Calculated properties

- Pt3Pb3STe5 (Cm): PET-OMat-S (machine-learned potential) volume of the conventional unit cell (24 atoms) 722.4 Å³
- Tl3VSeS3 (R3m): DFT-PBEsol volume of the unit cell (hexagonal axes) 629.9 Å³, number of formula units Z 3